With GGA-PBEsol, we obtain for HgZn$_{4}$S$_{2}$Se$_{3}$ (space group Cm) a cell volume of 446.6 Å³ and a number of formula units Z of 2.

With EAM (force field), we obtain for Co2NiCu (space group P3m1) a cell volume (Z = 1) of 45.07 Å³.

Calculations on Ga4Se5S (space group Cm) with Hartree-Fock yield a cell volume of 604.2 Å³ and a number of formula units Z of 2.

Calculations on FrAuI$_{2}$Cl (space group I4/mmm) with r²SCAN+rVV10 yield a cell volume (20 atoms) of 750.8 Å³.

Calculations on CaLaAsS (space group R3m) with LDA yield a cell volume (hexagonal axes, Z = 3) of 301.5 Å³.

With PET-OMat-S+D3(BJ) (machine-learned potential), we obtain for cesium thallium chloride (Cs$_{3}$TlCl$_{4}$) (space group I4/mmm) a cell volume of 640.2 Å³ and a number of atoms in the cell of 16.

Calculations on tantalum phosphide (TaP) (space group I4$_{1}$md) with revTPSS yield a cell volume of 124.2 Å³, a number of formula units Z of 4 and a volume per atom of 15.53 Å³.

Calculations on tantalum vanadium niobium oxide (TaVNb$_{2}$O$_{10}$) (space group Pm) with GGA-PBE yield a cell volume (Z = 1) of 237.6 Å³.

With HSE, we obtain for intermetallic LaPtIn$_{3}$ (space group I4mm) a cell volume (Z = 2) of 249.1 Å³.

Calculations on YTaO4 (space group Pmn21) with r²SCAN yield a cell volume (12 atoms) of 152.0 Å³.

With r²SCAN, we obtain for YAu2Zn (space group Pnma) a cell volume of 316.3 Å³ and a number of atoms in the cell of 16.

With GGA-PBEsol, we obtain for CsBi4Te6 (space group C2/m) a cell volume (88 atoms) of 3180 Å³.